Computed values

Calculations on SnSi3CGe3 (space group #6) with SevenNet-0 (machine-learned potential) yield a unit cell volume (Z = 1) of 163.5 Å³ and a volume per atom of 20.44 Å³. With MACE-MPA-0 (machine-learned potential), we obtain for ZrIrAgIn (space group #216) a unit cell volume (16 atoms) of 297.0 Å³ and a volume per atom of 18.56 Å³. With PET-OMat-S (machine-learned potential), we obtain for normal spinel CuGa2O4 a unit cell volume of 602.3 Å³ and a number of atoms in the cell of 56. Calculations on NaSbF4 (space group R-3m) with GGA-PBE yield a unit cell volume (hexagonal axes, 18 atoms) of 265.6 Å³. With r²SCAN, we obtain for PbCu3S4 (space group #121) a unit cell volume (16 atoms) of 318.2 Å³. With HSE06, we obtain for Ti2Mo2Ru (space group #139) a unit cell volume of 149.8 Å³ and a number of formula units Z of 2. Calculations on LaY2Ga2 (space group Fmmm) with r²SCAN yield a unit cell volume (Z = 4) of 550.5 Å³. With PET-MAD-S 1.6 (machine-learned potential), we obtain for Fr3RbCu4 (space group #47) a unit cell volume (8 atoms) of 321.3 Å³. Calculations on AuAlSnS4 (space group #82) with SevenNet-l3i5 (machine-learned potential) yield a unit cell volume of 342.1 Å³ and a number of atoms in the cell of 14. Calculations on Th2S3 (space group Pnma) with rVV10 yield a unit cell volume of 481.8 Å³ and a number of atoms in the cell of 20. With GGA-PBEsol, we obtain for Y2CoZnC (space group #123) a unit cell volume of 87.00 Å³ and a number of formula units Z of 1. With SG4, we obtain for BaPbRu2O6 (space group #156) a unit cell volume of 143.7 Å³ and a number of atoms in the cell of 10. With optB86b-vdW, we obtain for Er2GeI2 (space group R-3m) a unit cell volume (hexagonal axes) of 468.8 Å³, a number of formula units Z of 3 and a volume per atom of 31.25 Å³. With r²SCAN, we obtain for Sr6Ag3Al2Sn (space group C2) a unit cell volume (24 atoms) of 795.9 Å³. Calculations on CaMgS2 (space group R-3m) with MACE-MPA-0 (machine-learned potential) yield a unit cell volume (hexagonal axes, Z = 3) of 245.5 Å³. With SevenNet-0 (machine-learned potential), we obtain for CuCd2InSe4 (space group Cm) a unit cell volume (Z = 2) of 443.3 Å³ and a volume per atom of 27.71 Å³. Calculations on KHgCl3 (space group #62) with r²SCAN+rVV10 yield a unit cell volume (Z = 4) of 520.0 Å³ and a volume per atom of 26.00 Å³. Calculations on Re3MnRu (space group #12) with r²SCAN yield a unit cell volume of 283.8 Å³ and a number of formula units Z of 4. Calculations on GaNbO4 (space group F-43m) with SevenNet-0 (machine-learned potential) yield a unit cell volume of 623.8 Å³ and a number of atoms in the cell of 24. With HSE06, we obtain for LiLaNiSi (space group #216) a unit cell volume (16 atoms) of 271.6 Å³ and a volume per atom of 16.98 Å³. Calculations on TaWCo6 (space group P4/mmm) with SevenNet-0 (machine-learned potential) yield a unit cell volume (Z = 1) of 95.25 Å³. With r²SCAN, we obtain for UNSe (space group #166) a unit cell volume (hexagonal axes, 18 atoms) of 373.5 Å³. With OFR2, we obtain for CrWSb4 (space group I422) a unit cell volume (Z = 2) of 245.5 Å³. Calculations on Zn3BeS4 (space group #160) with HSE06 yield a unit cell volume (hexagonal axes) of 445.2 Å³ and a number of formula units Z of 3.